Computed values

hexagonal Ni₃Ge₂ in #187
functional: GGA-PBEsol
cell volume (Z = 1): 63.25 Å³

cubic MoGaF₆ in #225
functional: GGA-PBEsol
cell volume: 485.0 Å³
number of atoms in the cell: 32

orthorhombic tantalum(V) oxide in #62
functional: r²SCAN
volume of the conventional unit cell: 338.5 Å³
number of atoms in the cell: 28

tetragonal V₅Ir₄Pt in #123
functional: r²SCAN
conventional cell volume (10 atoms): 137.6 Å³

ilmenite-type TiSnO3 in R-3
functional: r²SCAN+rVV10
volume of the unit cell (hexagonal axes): 455.7 Å³
number of formula units Z: 6
volume per atom: 15.19 Å³

tetragonal Cu₄ZrS₄ in #121
functional: SCAN+rVV10
conventional cell volume (18 atoms): 324.5 Å³

hexagonal SrCuP in #187
functional: GGA-PBEsol
unit cell volume (Z = 1): 60.42 Å³
volume per atom: 20.14 Å³

chalcopyrite CuAlS2 in I-42d
functional: revTPSS
unit cell volume: 294.4 Å³
number of atoms in the cell: 16

orthorhombic scandium monosilicide in #62
functional: PET-MAD-S 1.6 (machine-learned potential)
unit cell volume (8 atoms): 144.2 Å³
volume per atom: 18.02 Å³

orthorhombic HfIrNi in #63
functional: GGA-PBEsol
cell volume V (Z = 4): 184.3 Å³

tetragonal SrRu₂Si₂ in #139
functional: GGA-PBE
unit cell volume: 184.7 Å³
number of atoms in the cell: 10

Mo2SSe3 in P3m1
functional: PBE+D3(BJ)
volume of the unit cell: 114.2 Å³
number of atoms in the cell: 6
volume per atom: 19.03 Å³

CoPd3Si8 in Cmmm
functional: PET-OMat-S (machine-learned potential)
volume of the unit cell (24 atoms): 366.7 Å³

rhombohedral Au₂N₃I in #166
functional: SevenNet-l3i5 (machine-learned potential)
remark: doubtful: it relaxed to a cell whose proportions differ from the given one's by over 8%
unit cell volume (hexagonal axes, 36 atoms): 627.3 Å³

trigonal ZrTeSe in #156
functional: optB88-vdW
volume of the unit cell (Z = 1): 86.79 Å³

Mg3Ag5Sn in P63/mcm
functional: r²SCAN
unit cell volume: 336.2 Å³
number of formula units Z: 2